r2SCAN run on Ca2 La1 N1 in I4/mmm finished: cell volume = 222.7 Å³, number of formula units Z = 2
r2SCAN run on Pt2 Sn1 Y1 in P6₃/mmc finished: cell volume (Z = 2) = 161.4 Å³, volume per atom = 20.17 Å³